Simulation summary

MACE-MPA-0 (machine-learned potential) run on TiPdAg2 [Pmmn] finished: cell volume V (8 atoms) = 133.2 Å³
PET-OMat-S (machine-learned potential) run on PbMgZn2Se2Te2 [Cm] finished: cell volume V (Z = 2) = 449.7 Å³
r2SCAN meta-GGA run on BaNi2Sb2 [C2/m] finished: cell volume V (Z = 2) = 232.0 Å³, volume per atom = 23.20 Å³
GGA-PBE run on α-ThSi2-type lanthanum disilicide [I4₁/amd, #141] finished: cell volume V = 260.9 Å³, number of atoms in the cell = 12
GGA-PBEsol run on SiGe₂N₄ [Fd3̄m, #227] finished: cell volume V = 526.1 Å³, number of atoms in the cell = 56, volume per atom = 9.395 Å³
r2SCAN+rVV10 run on Be2NiO4 [R-3m] finished: cell volume V (hexagonal axes) = 179.3 Å³, number of atoms in the cell = 21
r2SCAN meta-GGA run on FePd₂Au [I4/mmm, #139] finished: cell volume V (Z = 2) = 120.2 Å³
r2SCAN meta-GGA run on MoRh₂Co [I4/mmm, #139] finished: cell volume V = 107.9 Å³, number of atoms in the cell = 8
r2SCAN meta-GGA run on MnFe₅Ni₂ [P4/mmm, #123] finished: cell volume V (16 atoms) = 189.3 Å³, volume per atom = 11.83 Å³
r2SCAN+rVV10 run on Cs2Ba4Ag2Au21 [R-3m] finished: cell volume V (hexagonal axes, 87 atoms) = 2063 Å³
SevenNet-l3i5 (machine-learned potential) run on BaNb₄O₆ [P4/mmm, #123] finished: cell volume V = 149.9 Å³, number of atoms in the cell = 11
mBEEF run on Au₃Li [Fmmm, #69] finished: cell volume V (Z = 4) = 252.3 Å³